r2SCAN+U run on Mn2Fe3SnP6O24 (P1, No. 1) finished: DOS at EF with SOC = 0.16 per eV per atom